B2 TiRu (space group Pm-3m, no. 221) by PBEsol → unit cell volume 28.28 Å³, number of formula units Z 1
monoclinic niobium titanium tungsten oxide Nb2TiWO8 (space group Cm, no. 8) by PET-OMat-S (machine-learned potential) → unit cell volume 335.6 Å³, number of formula units Z 2
BeHg3S4 (space group P-43m) by r²SCAN → unit cell volume (Z = 1) 180.0 Å³, volume per atom 22.50 Å³
tetragonal perovskite PbTiO3 by r²SCAN+rVV10+SOC → volume of the unit cell 63.59 Å³, number of formula units Z 1, volume per atom 12.72 Å³
monoclinic potassium sodium niobium sulfide KNaNb2S6 (space group Cm, no. 8) by GAM → volume of the conventional unit cell 500.5 Å³, number of formula units Z 2
tetragonal intermetallic CuAl (space group P4/mmm, no. 123) by PET-OMat-S (machine-learned potential) (remark: doubtful: it relaxed to a cell whose proportions differ from the given one's by over 8%) → volume of the unit cell 26.67 Å³, number of formula units Z 1
trigonal TaReS2Se2 (space group P3m1, no. 156) by PBE+D3(BJ) → volume of the unit cell 114.4 Å³, number of formula units Z 1
tetragonal intermetallic GdAgAl3 (space group I4mm, no. 107) by MACE-MPA-0 (machine-learned potential) → cell volume (10 atoms) 200.7 Å³
orthorhombic indium chromium tantalum oxide InCr2TaO8 (space group Imm2, no. 44) by r²SCAN → cell volume V (24 atoms) 261.4 Å³
half-Heusler LiAuSb by r²SCAN+rVV10 → volume of the conventional unit cell (12 atoms) 249.6 Å³, volume per atom 20.80 Å³
Mg3Au2In (space group P4/mmm) by r²SCAN → conventional cell volume 115.5 Å³, number of atoms in the cell 6, volume per atom 19.25 Å³
hexagonal ruthenium molybdenum silicide Ru6MoSi6 (space group P6/mmm, no. 191) by PBEsol → unit cell volume (Z = 1) 180.5 Å³
TiCoBi (space group F-43m) by r²SCAN → cell volume V (12 atoms) 214.6 Å³
YGa (space group Cmcm) by PBEsol → unit-cell volume (8 atoms) 185.2 Å³
tetragonal tungsten germanide WGe2 (space group I4/mmm, no. 139) by r²SCAN → conventional cell volume (6 atoms) 90.36 Å³
tetragonal CaNi2GeAs (space group I4mm, no. 107) by r²SCAN → volume of the unit cell (Z = 2) 163.0 Å³
hexagonal hafnium zirconium lead boride Hf2ZrPbB5 (space group P-6m2, no. 187) by PBEsol → conventional cell volume 222.1 Å³, number of atoms in the cell 18, volume per atom 12.34 Å³
orthorhombic manganese copper germanide Mn5CuGe2 (space group Amm2, no. 38) by r²SCAN → unit cell volume (16 atoms) 212.0 Å³, volume per atom 13.25 Å³
cubic BaPbGe2O6 (space group Fm-3m, no. 225) by HSE12 → unit cell volume 458.2 Å³, number of atoms in the cell 40
orthorhombic rubidium sodium vanadium oxide RbNaVO3 (space group Cmcm, no. 63) by PBE+U → unit-cell volume 369.4 Å³, number of formula units Z 4
Sc8Si3AsTe4 (space group R-3m) by r²SCAN → unit-cell volume (hexagonal axes, 48 atoms) 1108 Å³
NiPt2S4 (space group Fd-3m) by r²SCAN → cell volume V 941.4 Å³, number of atoms in the cell 56
cubic intermetallic MgAgAuIn (space group F-43m, no. 216) by r²SCAN → cell volume V (Z = 4) 297.3 Å³
RhCu3H (space group R3m) by r²SCAN → cell volume (hexagonal axes) 460.8 Å³, number of formula units Z 9